Simulation summary

Task: estimate the r²SCAN result for Ga4 Ni1 Pa2 Sb2 [#139].
Answer: net moment per formula unit 0.00 μB

Q: What does GGA-PBE give for FeB-type YNi [#62]?
A: The total spin moment is 0.00 μB per formula unit.

Task: estimate the WC result for Ir1 Mn1 Mo1 Ta1 [#216] (remark: another spin order may be lower).
Answer: total magnetic moment 2.94 μB/formula unit

Q: What does r²SCAN+rVV10 give for O3 Pb2 Rb2 [#199]?
A: The magnetic moment per formula unit is 0.00 μB.

Task: estimate the r²SCAN+rVV10 result for CaAlGeH [P3m1].
Answer: total magnetic moment per formula unit 0.00 μB

Q: What does GGA-PBEsol give for Al2 O6 Ti1 Y1 [#123] (remark: another spin order may be lower)?
A: The magnetic moment per formula unit is 1.0 μB.

Q: What does r²SCAN give for H1 La1 O1 [#216]?
A: The magnetic moment per formula unit is 0.00 μB.

Q: What does r²SCAN give for La1 Ni2 Si2 Ta1 [#187]?
A: The M_tot per f.u. is 0.00 μ_B.

Q: What does r²SCAN give for sodalite-type Ca₄Al₆O₁₃?
A: The magnetic moment is 0.00 μB/formula unit.

Task: estimate the DFT-LDA result for B2 Fe1 Ir1 Sc1 [#119].
Answer: total magnetization 0.43 μB per formula unit

Q: What does r²SCAN give for NaAu2In [P63/mmc]?
A: The magnetic moment is 0.00 μB per formula unit.

Q: What does r²SCAN give for C1 Ta1 V1 [#156]?
A: The total magnetization is 0.00 μB per formula unit.

Task: estimate the GGA-PBE result for Cu1 Fe2 Ni1 [#123].
Answer: magnetic moment per formula unit 6.02 μB

Task: estimate the GGA-PBEsol result for Fe7 Ge6 Zr4 [#229] (remark: doubtful; other calculations of this phase find no net moment).
Answer: net moment 4.79 μB/formula unit

Q: What does r²SCAN give for Rh1 Si2 Sm2 [#12] (remark: 4f moments left out)?
A: The magnetic moment per formula unit is 0.63 μB.

Task: estimate the r²SCAN+rVV10 result for Rb2CuRhBr6 [C2/m].
Answer: magnetic moment 0.00 μB per formula unit

Task: estimate the r²SCAN+U result for H1 O5 Pb1 V1 Zn1 [#62].
Answer: magnetic moment per formula unit 0.00 μB

Q: What does r²SCAN+rVV10 give for Cl6 Pd1 Sc1 Tl1 [#149]?
A: The total magnetic moment is 0.00 μB per formula unit.

Task: estimate the r²SCAN result for Y3Sb2S [P-3m1].
Answer: total spin moment 0.00 μB per formula unit

Task: estimate the r²SCAN result for PbTiO4 [P21/c].
Answer: magnetic moment 0.00 μB/formula unit

Q: What does rev-vdW-DF2 give for Cd5 Sc4 Ti1 [#123] (remark: another spin order may be lower)?
A: The M_tot per f.u. is 1.19 μ_B.

Task: estimate the DFT-LDA result for Mn1 Nb1 Pd6 [#123].
Answer: net magnetic moment 4.49 μB per formula unit

Task: estimate the r²SCAN+D3(BJ) result for Se8 Sn3 V1 [#164] (remark: another spin order may be lower).
Answer: total magnetic moment 1.43 μB/formula unit

Q: What does r²SCAN+U give for Ag2 Mn1 O4 Zn1 [#10]?
A: The total magnetization is 0.00 μB per formula unit.

Task: estimate the r²SCAN result for CeRu2Ge2 [I4/mmm].
Answer: magnetic moment per formula unit 0.96 μB

Task: estimate the r²SCAN+SOC result for Fe2 Ta1 Zr1 [#123] (remark: other calculations of this phase find no net moment).
Answer: magnetic moment 1.33 μB/formula unit

Q: What does r²SCAN+U give for trirutile LiFe₂F₆ [#102]?
A: The total magnetic moment is 0.00 μB/formula unit.

Task: estimate the GGA-PBEsol result for Fe1 Pt1 Si2 [#123] (remark: another spin order may be lower).
Answer: total spin moment per formula unit 1.37 μB

Task: estimate the vdW-DF result for Fe1 Ga1 Lu1 O4 [#8] (remark: another spin order may be lower).
Answer: total spin moment per formula unit 4.05 μB

Q: What does r²SCAN give for CaHgIn [P63/mmc]?
A: The magnetic moment per formula unit is 0.00 μB.

Task: estimate the r²SCAN+U result for LiNiFe3O6 [C2].
Answer: magnetic moment per formula unit 13.00 μB

Task: estimate the r²SCAN result for melanothallite (Cu₂OCl₂).
Answer: total magnetization 0.00 μB per formula unit